{"formula": "CsTbP₄O₁₂", "sg": "P2₁", "xc": "r2SCAN", "remark": "4f levels left out", "energy above the convex hull [meV atom⁻¹]": 0.0, "volumetric mass density [g/cm3]": 3.68}
{"formula": "EuAlF6", "sg": "Fm-3m", "xc": "r2SCAN", "energy above the convex hull [meV atom⁻¹]": 62, "cohesive energy (E_coh) [eV/atom]": 5.25, "volumetric mass density [g/cm3]": 3.70}
{"formula": "Ag₃VTe₄", "sg": "Pmn2₁", "xc": "r²SCAN+rVV10", "energy above the convex hull [meV atom⁻¹]": 161, "cohesive energy (E_coh) [eV/atom]": 3.15, "volumetric mass density [g/cm3]": 6.11, "formation enthalpy with spin-orbit coupling [eV/atom]": -0.083}
{"formula": "K₂BiAuCl₆", "sg": "P1", "xc": "r²SCAN+rVV10", "energy above the convex hull [meV atom⁻¹]": 86, "cohesive energy (E_coh) [eV/atom]": 3.06, "volumetric mass density [g/cm3]": 3.85, "formation enthalpy with spin-orbit coupling [eV/atom]": -1.404}
{"formula": "RbAuH", "sg": "Cmmm", "xc": "r²SCAN+rVV10", "energy above the convex hull [meV atom⁻¹]": 42, "cohesive energy (E_coh) [eV/atom]": 2.57, "volumetric mass density [g/cm3]": 6.66, "formation enthalpy with spin-orbit coupling [eV/atom]": -0.242}
{"formula": "RbSr(BH₄)₃", "sg": "Pna2₁", "xc": "r2SCAN", "energy above the convex hull [meV atom⁻¹]": 0.0, "cohesive energy (E_coh) [eV/atom]": 3.33, "volumetric mass density [g/cm3]": 1.89}
{"formula": "C₁₂H₁₀N₂O₅Pb", "sg": "Cc", "xc": "r²SCAN+rVV10", "energy above the convex hull [meV atom⁻¹]": 186, "cohesive energy (E_coh) [eV/atom]": 5.15, "volumetric mass density [g/cm3]": 2.45, "formation enthalpy with spin-orbit coupling [eV/atom]": -0.376}
{"formula": "Mn₁₃Al₄Sb₂Si₂O₂₈", "sg": "C2/m", "xc": "r²SCAN+U", "energy above the convex hull [meV atom⁻¹]": 0.0, "volumetric mass density [g/cm3]": 4.56, "formation enthalpy with spin-orbit coupling [eV/atom]": -2.432}